{"formula": "RbTl2NbSe4", "sg": "I-42m", "xc": "LDA", "unit cell volume (Z = 2) [Å³]": 468.9}
{"formula": "ZrNbNiSi2", "sg": "C2/m", "xc": "r2SCAN", "unit cell volume (20 atoms) [Å³]": 300.7}
{"formula": "Ca2CdPd2", "sg": "C2/m", "xc": "r²SCAN+D3(BJ)", "unit cell volume [Å³]": 221.1, "number of atoms in the cell": 10}
{"formula": "MoTiCN", "sg": "P4/mmm", "xc": "LDA", "unit cell volume (Z = 1) [Å³]": 38.23, "volume per atom [Å³]": 9.557}
{"formula": "beta-La2WO6", "sg": "P212121", "xc": "HSE06", "unit cell volume (72 atoms) [Å³]": 996.5}
{"formula": "NaRuAs", "sg": "P4/nmm", "xc": "r2SCAN", "unit cell volume (6 atoms) [Å³]": 114.0}
{"formula": "Pt3Pd", "sg": "Cmmm", "xc": "LDA", "unit cell volume (Z = 2) [Å³]": 116.3}
{"formula": "ordered Cd0.5Zn0.5O", "sg": "Pm", "xc": "MACE-MPA-0 (machine-learned potential)", "unit cell volume [Å³]": 142.6, "number of atoms in the cell": 12, "volume per atom [Å³]": 11.88}